Calculations on the lithium bismuth chloride LiBiCl4 [No. 12] with PET-OMAD-S+D3(BJ) (machine-learned potential) yield a conventional cell volume (Z = 2) of 286.3 Å³.
Calculations on ScGa2BN4 [No. 6] with LAK yield a conventional cell volume of 87.89 Å³, a number of atoms in the cell of 8 and a volume per atom of 10.99 Å³.
Calculations on siderite (FeCO3) with r²SCAN yield a conventional cell volume (hexagonal axes, 30 atoms) of 287.6 Å³.
With PW91, we obtain for the sodium niobium sulfide NaNbS2 [No. 194] a conventional cell volume of 144.4 Å³ and a number of formula units Z of 2.